{"formula": "LaRuRhGa₂", "sg": "I4̄m2", "xc": "r2SCAN", "interband contribution to ε2 at 3 eV": 12, "interband contribution to ε2 at 5 eV": 7.8}